DFT results

formula  symmetry  theory  na(589 nm)  index of refraction for b-polarized light (589 nm)  nc(589 nm)
Cs4P3  No. 63  r2SCAN+rVV10 shifted to the HSE06 gap  2.15  2.49  3.00